Simulation summary

Calculations on Co2La3Mg3 (space group C2/m, #12) with r²SCAN yield a T_ord (mean field) of 308 K and a paramagnetic Curie temperature θ_p of 266 K.
With r²SCAN, we obtain for S3TaTi (space group P2_1/m, #11) a size of the Ta NMR quadrupolar coupling C_Q of 852 MHz and a max. NQR freq. (Ta) of 165 MHz.
With r²SCAN+rVV10, we obtain for Li2SiSrTe4 (space group I-42m, #121) a Li-site V_zz of 0.149 ×10²¹ V/m², a Li quadrupolar asymmetry parameter η_Q of 0.00, a size of the Li NMR quadrupolar coupling C_Q of 0.144 MHz, a max. NQR freq. (Li) of 0.072 MHz, a Sr-site V_zz of -1.03 ×10²¹ V/m² and a Sr quadrupolar asymmetry parameter η_Q of 0.00.
Calculations on Nb6PdV (space group I4/mmm, #139) with r²SCAN yield an enthalpy of formation of 0.0 eV atom⁻¹.